crystal	symmetry	functional	mean Bader effective charge Q_B of Cs [e]	mean Bader effective charge Q_B of Rb [e]	mean Bader effective charge Q_B of In [e]	mean Bader effective charge Q_B of Bi [e]
CsRb2InBi2	Ibam	r2SCAN+rVV10	0.65	0.73	0.27	-1.19